DFT results

compound & symmetry & system & functional & remark & result \\
\hline
CuGaSSe & I2$_{1}$2$_{1}$2$_{1}$, #24 & p-type transport & r²SCAN + SOC & The undoped crystal's own electrons and holes change the coefficient by 10 μV/K or more up to 10¹⁸ per cm³ at 900 K, and the second set's often at heavier doping and lower temperature too. Those values hang on the gap, and on giving electrons and holes the same relaxation time. r2SCAN usually makes a gap too narrow. HSE06 gives these bands a gap of 1.72 eV & Seebeck coefficient at 300 K (doping 1e+18 per cm³) 512 μV/K; Seebeck coefficient at 300 K (doping 1e+19 per cm³) 322 μV/K; Seebeck coefficient at 300 K (doping 1e+20 per cm³) 170 μV/K; Seebeck coefficient at 300 K (doping 1e+21 per cm³) 74 μV/K \\
LSAO & I4mm, #107 & spin-unpolarized & r²SCAN & - & theoretical band gap 3.5 eV \\
BaAg2SnSe2S2 & C2 & - & r²SCAN+rVV10 & - & bulk modulus 39 GPa \\
ZrTi5Al3 & P63/mcm & - & r²SCAN & - & volume 17 Å³ per atom \\
Au$_{2}$Cs$_{2}$S$_{4}$Sn & Fddd, #70 & neutral interstitial H atom, 36-atom simulation cell & HSE & doubtful: a hybrid seldom loses a moment, so this one has probably kept a false state from its start & theoretical widest gap near the Fermi level 1.671 eV; theoretical gap between filled and empty levels 0.000 eV; net spin moment of the cell 0.000 μB; largest spin moment on one atom 0.000 μB \\
ordered Bi$_{2}$Te$_{0.5}$S$_{2.5}$ & P2$_{1}$/m, #11 & (100) facet & band alignment in G0W0 (on r²SCAN's bands) & - & surface ionisation energy by G0W0 5.88 eV; surface electron affinity by G0W0 at the most stable face 4.49 eV \\
Cs2CeCl6 & P-3m1 & - & r²SCAN + SOC & - & undoped Seebeck coefficient (a, 900 K) 1110 μV/K; undoped Seebeck coefficient (c, 900 K) 1076 μV/K \\
Al$_{2}$C$_{5}$Hf$_{2}$Si$_{2}$ & R3m, #160 & Cd replacing Al (3-fold site), on 1 of 8 sublattice sites & r²SCAN+SOC & doubtful: it includes the strain energy of another functional's geometry & substitution energy 4.1 eV \\
Ag$_{2}$CaZn$_{2}$ & I4/mmm, #139 & - & r²SCAN & - & volume 20 Å³ per atom \\
BiInTe$_{3}$ & P2$_{1}$/m, #11 & p-type transport & r²SCAN + SOC & The undoped crystal's own electrons and holes change the coefficient by 10 μV/K or more up to 10¹⁹ per cm³ at 300 K, up to 10²⁰ at 600 K and up to 10²⁰ at 900 K, and the second set's often at heavier doping and lower temperature too. Those values, of which some even have their sign reversed, hang on the gap, and on giving electrons and holes the same relaxation time. r2SCAN usually makes a gap too narrow. HSE06 gives these bands a gap of 0.24 eV & highest power factor over relaxation time (300 K) 11 ×10¹⁰ W/(m K² s); highest power factor over relaxation time (600 K) 15 ×10¹⁰ W/(m K² s); highest power factor over relaxation time (900 K) 27 ×10¹⁰ W/(m K² s) \\
cupric hydrogen phosphate & R-3, #148 & - & r²SCAN+U & - & electrons per atom (filled shells, O 2p) 5.1; band centre from the valence band top (filled shells, O 2p) -3.16 eV \\
AlIrMgRh & F-43m, #216 & (110) facet, 6.4 Å slab & HSE12s & doubtful & density of states within about 0.2 eV of the Fermi level 0.466 states/eV per atom \\
barium tellurite & P2$_{1}$/m, #11 & interstitial H atom, optimal growth conditions for forming the defect & r²SCAN with HSE06 band edges & - & formation energy with Fermi level at valence band top (charge +1) -1.49 eV; formation energy with Fermi level at valence band top (charge -1) 4.78 eV \\
CoHfSi & Cmcm, #63 & - & r²SCAN & - & volume 14 Å³ per atom \\
La$_{4}$Mn$_{3}$Sb$_{8}$ & I-42m, #121 & - & r²SCAN+rVV10 & - & volume 28 Å³ per atom \\
S$_{2}$ScY & R-3m, #166 & - & r²SCAN & - & colour CIELAB (L*) 87; colour CIELAB (a*) -2; colour CIELAB (b*) 35; colour CIELAB (C*) 35 \\
La$_{2}$O$_{5}$SrZn & I4/mcm, #140 & - & PBEsol+D3(BJ) & - & hole mass (harmonic mean over directions) 1.006 m_e \\
AgInSnS4 & Imma & - & HSE & - & electronic permittivity 6.78; refractive index 2.60; birefringence 0.056; reflectance below the gap 0.198; electronic polarisability 24.9 Å³ per formula unit \\
Pb5Zr4TiO15 & Cm & Pb on Zr's site, site 2a at 0.45 0 0.11 & HSE & - & transition level above valence band (0/-2) 2.34 eV; transition level below conduction band (0/-2) 1.65 eV \\
AsI$_{2}$PZn$_{4}$ & I-4, #82 & - & r²SCAN+rVV10 & - & electron density of states mass 0.16 m_e; effective density of conduction states at 300 K 1.6e+18 per cm³; distance to the next conduction band 0.39 eV; hole mass 0.59 m_e; hole density of states mass 1.7 m_e; effective density of valence states at 300 K 5.7e+19 per cm³ \\
C$_{8}$N$_{8}$Ni$_{2}$W & I4/mcm, #140 & - & r²SCAN & - & mean on site force constant (Ni) 401 N/m; mean on site force constant (W) 718 N/m; mean on site force constant (C) 728 N/m; mean on site force constant (N) 735 N/m \\
RuSbU & P-62m, #189 & - & r²SCAN & - & mean Bader basin volume (U) 20.8 Å³; mean Bader basin volume (Ru) 20.1 Å³; mean Bader basin volume (Sb) 22.4 Å³ \\
CdMnSe$_{2}$ & P-6m2, #187 & (4,4) superlattice & PBEsol+DMFT & not the ground state & largest lasting moment of a d shell in the paramagnet 4.715 μB; largest instantaneous moment of a d shell 4.746 μB \\
BiFS & P6$_{3}$/mmc, #194 & - & r²SCAN & - & electron density of states mass 0.62 m_e; effective density of conduction states at 300 K 1.2e+19 per cm³; distance to the next conduction band 0.00 eV; hole mass 1.3 m_e; hole density of states mass 2.0 m_e; effective density of valence states at 300 K 7e+19 per cm³ \\
Ba$_{2}$CaLi$_{2}$N$_{6}$Si$_{2}$Sr & C2/c, #15 & - & r²SCAN & - & theoretical band gap 2.1 eV \\
BrIrTe$_{2}$ & R3m, #160 & - & r²SCAN+rVV10 shifted to the HSE06 gap & - & refractive index at 589 nm (across c) 4.50; refractive index at 589 nm (along c) 5.03 \\
TeO3 & R-3c & C on O's site & r²SCAN with HSE06 band edges & further charges may be stable & transition level above valence band (+1/0) 2.70 eV; transition level below conduction band (+1/0) 0.23 eV \\
BaP$_{2}$Zn$_{2}$ & Pnma, #62 & - & r²SCAN shifted to the HSE06 gap & - & theoretical onset above band gap 0.81 eV; onset of direct absorption at 10 per μm 2.35 eV; direct absorption at 589 nm 3.7 per μm; efficiency of an ideal solar cell 0.5 μm thick by direct absorption 13.9 % \\
Al$_{2}$NiSr & R3m, #160 & (11-20) facet, 6.3 Å slab & r²SCAN & - & density of states within about 0.2 eV of the Fermi level 0.728 states/eV per atom \\
ordered GaP$_{0.2}$Sb$_{0.8}$ & I-4, #82 & 3 GPa & PET-OMAD-S (machine-learned potential) & - & bulk modulus 67 GPa \\
Al$_{3}$Sc(111)/rock salt-structured KCl(001) interface & - & - & r²SCAN+rVV10 with HSE06 band edges & - & electron barrier 2.64 eV \\
tin(II) oxide & Pmn2$_{1}$, #31 & applied [100]–[001] shear of +1.2% & rVV10 & - & lowest optical phonon at the zone centre (negative if imaginary) 93.46 cm⁻¹ \\